| formula | symmetry | theory | result |
|---|---|---|---|
| La3Sb2Te | P-3m1 | r²SCAN+rVV10 | elastic constant C$_{11}$ 100 GPa; elastic constant C$_{12}$ 30.2 GPa; elastic constant C$_{13}$ 45.0 GPa; elastic constant C$_{33}$ 83.0 GPa; elastic constant C$_{44}$ 49.6 GPa; elastic constant C$_{14}$ 21.4 GPa |
| CoNi$_{6}$Rh | P4/mmm | r2SCAN | elastic constant C$_{11}$ 303 GPa; elastic constant C$_{12}$ 167 GPa; elastic constant C$_{13}$ 182 GPa; elastic constant C$_{33}$ 306 GPa; elastic constant C$_{44}$ 147 GPa; elastic constant C$_{66}$ 130 GPa |
| Ba$_{6}$Ag$_{5}$Sn | Immm | r2SCAN | elastic constant C$_{11}$ 41.5 GPa; elastic constant C$_{12}$ 17.5 GPa; elastic constant C$_{13}$ 15.2 GPa; elastic constant C$_{22}$ 42.4 GPa; elastic constant C$_{23}$ 16.3 GPa; elastic constant C$_{33}$ 44.0 GPa |
| Rh$_{3}$PtSn$_{4}$ | Pm | r2SCAN | elastic constant C$_{46}$ -1.8 GPa |
| aurivilliusite (Hg$_{2}$OI) | - | r²SCAN+rVV10 | elastic constant C$_{11}$ 125 GPa; elastic constant C$_{12}$ 57.9 GPa; elastic constant C$_{13}$ 35.2 GPa; elastic constant C$_{22}$ 68.8 GPa; elastic constant C$_{23}$ 26.5 GPa; elastic constant C$_{33}$ 36.6 GPa |
| Y$_{5}$In | Cmmm | r2SCAN | elastic constant C$_{44}$ 35.2 GPa; elastic constant C$_{55}$ 33.4 GPa; elastic constant C$_{66}$ 33.5 GPa |
| Cu$_{2}$(OH)$_{3}$Cl | P2$_{1}$/m | r²SCAN+rVV10 | elastic constant C$_{11}$ 67.4 GPa; elastic constant C$_{12}$ 27.8 GPa; elastic constant C$_{13}$ 27.4 GPa; elastic constant C$_{22}$ 129 GPa; elastic constant C$_{23}$ 38.3 GPa; elastic constant C$_{33}$ 82.1 GPa |
| Ca$_{8}$Ag$_{2}$In | Cm | r2SCAN | elastic constant C$_{11}$ 35.3 GPa; elastic constant C$_{12}$ 18.4 GPa; elastic constant C$_{13}$ 18.3 GPa; elastic constant C$_{22}$ 46.2 GPa; elastic constant C$_{23}$ 20.2 GPa; elastic constant C$_{33}$ 37.9 GPa |
| Ba$_{3}$PdZn | P2$_{1}$/m | r2SCAN | elastic constant C$_{46}$ 2.3 GPa |
| K3InP2 | Ibam | r²SCAN+rVV10 | elastic constant C$_{44}$ 8.8 GPa; elastic constant C$_{55}$ 13.9 GPa; elastic constant C$_{66}$ 15.0 GPa |
| Fe$_{3}$Te$_{4}$ | R$\bar{3}$ | r2SCAN | elastic constant C$_{15}$ -0.2 GPa |
| La2ScAl2 | P4/mbm | r2SCAN | elastic constant C$_{11}$ 72.2 GPa; elastic constant C$_{12}$ 35.5 GPa; elastic constant C$_{13}$ 39.0 GPa; elastic constant C$_{33}$ 82.7 GPa; elastic constant C$_{44}$ 40.9 GPa; elastic constant C$_{66}$ 25.7 GPa |
| NASICON-type MgTi$_{4}$(PO$_{4}$)$_{6}$ | - | r2SCAN | elastic constant C$_{11}$ 244 GPa; elastic constant C$_{12}$ 102 GPa; elastic constant C$_{13}$ 60.4 GPa; elastic constant C$_{33}$ 139 GPa; elastic constant C$_{44}$ 53.1 GPa; elastic constant C$_{14}$ -5.2 GPa |
| La$_{2}$NiGaO$_{6}$ | C2/m | r²SCAN+U | elastic constant C$_{46}$ -19.5 GPa |
| NiPd3O6 | Cmmm | r²SCAN+U | elastic constant C$_{44}$ 24.0 GPa; elastic constant C$_{55}$ 64.2 GPa; elastic constant C$_{66}$ 78.9 GPa |
| Na2H2P2O7·6H2O | C2/c | r²SCAN+rVV10 | elastic constant C$_{11}$ 58.2 GPa; elastic constant C$_{12}$ 18.4 GPa; elastic constant C$_{13}$ 23.5 GPa; elastic constant C$_{22}$ 58.9 GPa; elastic constant C$_{23}$ 17.1 GPa; elastic constant C$_{33}$ 46.1 GPa |